Calculated properties

Task: estimate the HISS result for SrPd2Si2 [P4/nmm].
Answer: cell volume (Z = 2) 183.7 Å³

Q: What does r²SCAN give for Mn4Li2KRbAs4 [No. 129]?
A: The cell volume V is 526.3 Å³ and the number of formula units Z is 2.

Task: estimate the SevenNet-0 (machine-learned potential) result for Zn6TiO8 [Fm-3m].
Answer: unit cell volume 648.8 Å³ and number of atoms in the cell 60

Q: What does BEEF-vdW give for AgYCaTe3 [No. 63]?
A: The volume of the conventional unit cell is 734.8 Å³ and the number of formula units Z is 4.

Task: estimate the r²SCAN result for SiSe2 [I-42d].
Answer: unit cell volume (Z = 4) 317.1 Å³

Task: estimate the r²SCAN result for TaS2Cl2 [No. 70].
Answer: cell volume V 1747 Å³, number of formula units Z 16 and volume per atom 21.84 Å³

Task: estimate the r²SCAN+rVV10 result for Ac2Br5Cl [No. 38].
Answer: cell volume V (16 atoms) 508.8 Å³

Q: What does HSE06 give for Nb2AlW12 [I4/m]?
A: The unit cell volume (30 atoms) is 478.6 Å³.

Q: What does B3LYP give for MgBaO2 [No. 152]?
A: The unit cell volume (12 atoms) is 208.3 Å³.

Q: What does r²SCAN give for V2GdRb3O8 [No. 164]?
A: The volume of the unit cell is 248.2 Å³ and the number of atoms in the cell is 14.

Q: What does PET-OMat-S (machine-learned potential) give for PdPt4Fe5 [No. 123]?
A: The unit cell volume is 139.5 Å³, the number of atoms in the cell is 10 and the volume per atom is 13.95 Å³.

Q: What does PBEsol give for HfZrSr2O6 [No. 99]?
A: The unit cell volume is 139.8 Å³ and the number of formula units Z is 1.

Task: estimate the PBEsol result for alpha-disodium disulfide.
Answer: unit cell volume 263.0 Å³ and number of atoms in the cell 12

Q: What does HSE06+D3(BJ) give for C14H22Cl2Cu2N4O2 [No. 2]?
A: The volume of the unit cell (46 atoms) is 435.4 Å³.

Q: What does r²SCAN give for Mn3RhN [Pm-3m] (remark: doubtful: a missing or small moment may come from starting with too little spin, or none)?
A: The unit cell volume is 51.67 Å³ and the number of formula units Z is 1.

Q: What does WC give for InLiNa2I4 [No. 139]?
A: The conventional cell volume is 534.5 Å³, the number of atoms in the cell is 16 and the volume per atom is 33.41 Å³.

Task: estimate the PET-MAD-S 1.6 (machine-learned potential) result for AlScLa2O6 [No. 87].
Answer: unit-cell volume (Z = 2) 239.3 Å³

Task: estimate the mBEEF result for ScSb [Pm-3m].
Answer: conventional cell volume 46.73 Å³ and number of atoms in the cell 2

Q: What does PET-OMat-S+D3(BJ) (machine-learned potential) give for In3GaN4 [No. 215]?
A: The cell volume (8 atoms) is 116.8 Å³.

Q: What does PBEsol give for Ga5PAs4 [No. 160]?
A: The volume of the unit cell (hexagonal axes) is 664.1 Å³ and the number of formula units Z is 3.

Task: estimate the r²SCAN result for Ta4Zr3TiSi4 [C2/m].
Answer: cell volume V 409.5 Å³, number of atoms in the cell 24 and volume per atom 17.06 Å³

Q: What does HSE12s give for Ga2Cu2Te3S [No. 5]?
A: The cell volume V is 405.5 Å³, the number of formula units Z is 2 and the volume per atom is 25.35 Å³.

Q: What does OFR2 give for AgZr2As4 [No. 115]?
A: The cell volume (Z = 1) is 136.5 Å³.

Task: estimate the PBEsol result for GaAlO3 [No. 161].
Answer: unit cell volume (hexagonal axes) 273.4 Å³ and number of formula units Z 6

Q: What does rev-vdW-DF2 give for PdSiS3 [No. 55]?
A: The volume of the conventional unit cell is 422.4 Å³ and the number of formula units Z is 4.

Q: What does MACE-MPA-0 (machine-learned potential) give for monoclinic caesium hydrogen sulphate?
A: The cell volume V is 502.5 Å³ and the number of formula units Z is 4.

Q: What does PBEsol give for stannite-type InMn2CuSe4 [No. 121]?
A: The cell volume is 375.3 Å³ and the number of formula units Z is 2.

Q: What does r²SCAN give for B20 cobalt monogermanide [No. 198]?
A: The cell volume (Z = 4) is 96.08 Å³.

Q: What does r²SCAN+rVV10 give for Al3Be4Si5C7N3 [No. 160]?
A: The cell volume V (hexagonal axes, Z = 3) is 619.1 Å³.

Task: estimate the PET-MAD-S 1.6+D3(BJ) (machine-learned potential) result for Zn2Cd4S5Te [No. 156].
Answer: unit cell volume 293.1 Å³ and number of atoms in the cell 12

Task: estimate the MACE-MPA-0 (machine-learned potential) result for TlAg2AsS4 [No. 23] (remark: doubtful: it relaxed to a cell whose proportions differ from the given one's by over 8%).
Answer: unit cell volume 396.6 Å³ and number of atoms in the cell 16

Q: What does r²SCAN+rVV10 give for C14H34B18CoOS4 [P1]?
A: The conventional cell volume (72 atoms) is 673.9 Å³.